Calculated properties

Formula & Symmetry & Case & Method & Remark & Result \\
\hline
monoclinic Rb$_{2}$Cu$_{2}$NiF$_{6}$ & C2/m, monoclinic & - & r2SCAN+U & - & energy above the convex hull 179 meV per atom; crystallographic density D$_{x}$ 4.54 g/cc \\
Eu3Al2As4 & C2/c & - & r2SCAN+rVV10 & - & C11 108 GPa; C12 25.4 GPa; C13 34.2 GPa; C22 130 GPa; C23 24.8 GPa; C33 84.7 GPa \\
monoclinic Mg$_{2}$NiN$_{2}$ & C2/m, monoclinic & - & DFT-r2SCAN & without LO-TO splitting & highest phonon wavenumber at q = 0 (without LO–TO splitting) 735 cm⁻¹ \\
P63/mmc Mg(0001) on P-3m1 La2O3(0001) & - & - & r2SCAN+rVV10 & - & shortest interatomic distance across the interface 2.05 Å; interfacial dipole shift 1.40 eV \\
CSi3 & P-6m2 & +2.25% biaxial strain in the (0001) plane & DFT-PBEsol & - & minimum optical phonon frequency ω$_{min}$ at the Γ point (imaginary modes negative) 76.57 cm⁻¹ \\
trigonal Ba$_{3}$MgPa$_{2}$O$_{9}$ & P$\bar{3}$m1, trigonal & - & DFT-r2SCAN & - & electron effective mass 13.00 m0 \\
monoclinic Sc$_{5}$GeS$_{5}$ & C2/m, monoclinic & (2 0 $\bar{1}$)-oriented surface & r2SCAN+rVV10 & - & specific surface energy 0.84 J m-2 \\
orthorhombic Sr$_{2}$SnS$_{4}$ (100)/cubic LaAlO$_{3}$ (110) & - & - & r2SCAN+rVV10 with HSE06 band edges & - & valence band discontinuity ΔE$_{v}$ (positive if higher in the film) -0.18 eV; conduction band discontinuity ΔE$_{c}$ (positive if higher in the film) -1.47 eV \\
cubic Sc$_{3}$GaC & Pm$\bar{3}$m, cubic & - & DFT-r2SCAN & - & net magnetic moment μ 0.00 μB/atom \\
Re(0001) on MgAl2O4(001) (spinel structure) & - & - & r2SCAN+rVV10 & this method failed a lab check: a work of adhesion's change between two substrates & work of separation W$_{sep}$ 0.86 J m-2; adhesion energy W$_{ad}$ (capped at twice the metal's surface energy) 0.86 J m-2; equilibrium wetting angle θ$_{eq}$ 137 ° \\
tetragonal Ca$_{2}$Rh$_{2}$Sn & P4/mbm, tetragonal & - & DFT-r2SCAN & - & g(E$_{F}$) 0.67 per eV per atom \\
rhombohedral CaSc$_{2}$TiO$_{6}$ & R3, rhombohedral & manganese substituting for scandium (Mn$_{Sc}$), Wyckoff position 3a (0, 0, 0.22) & DFT-HSE06 & further charges may be stable & (2+/1+) thermodynamic transition level above the valence band edge 0.21 eV; (2+/1+) thermodynamic transition level below the conduction band edge 5.00 eV; (1+/0) thermodynamic transition level above the valence band edge 2.41 eV; (1+/0) thermodynamic transition level below the conduction band edge 2.80 eV; (0/1-) thermodynamic transition level above the valence band edge 3.06 eV; (0/1-) thermodynamic transition level below the conduction band edge 2.15 eV \\
double perovskite Ba$_{2}$ZnMoO$_{6}$ & - & - & DFT-r2SCAN & - & bulk modulus B 142 GPa \\
amorphous Mo-W (21 at.% W, balance Mo) & - & - & DFT-r2SCAN & a learned potential made the glass; some cells are partly ordered; this method failed its lab check & overall thermal conductivity λ at 300 K 7.94 W/mK; electronic contribution to the thermal conductivity at 300 K 7.22 W/mK; lattice thermal conductivity at 300 K 0.72 W/mK \\
triclinic NaFe$_{2}$(HPO$_{4}$)(PO$_{4}$) & P$\bar{1}$, triclinic & - & r2SCAN+U & - & electron effective mass 1.50 m0 \\
tetragonal YMnRhSi$_{2}$ & I$\bar{4}$m2, tetragonal & - & DFT-r2SCAN & - & principal EFG component V$_{zz}$ at the Rh site 1.10 ×10²¹ V/m²; Rh quadrupolar asymmetry parameter η$_{Q}$ 0.51; principal EFG component V$_{zz}$ at the Si site -1.49 ×10²¹ V/m²; Si quadrupolar asymmetry parameter η$_{Q}$ 0.57 \\